compound	symmetry	case	method	result
wurtzite aluminium antimonide	P63mc	Al-site Be (Be_Al)	HSE06 hybrid DFT	transition level ε(0/1−) measured from the VBM 0.05 eV; transition level ε(0/1−) measured down from the CBM 1.59 eV
Sc5B8Bi2	P-6m2	-	r²SCAN+rVV10	crystal density 5.92 g/cm^3; ΔE vs. competing phases 84 meV atom⁻¹; cohesion energy 5.87 eV atom⁻¹; Fermi-level density of states 0.36 per eV per atom
P63mc MoN(10-10) on I-42m Cu2ZnGeSe4(001)	-	-	r²SCAN+rVV10	minimum interfacial distance 2.69 Å
Ni3ZnS4	P-43m	-	HSEsol	theoretical band gap 0.00 eV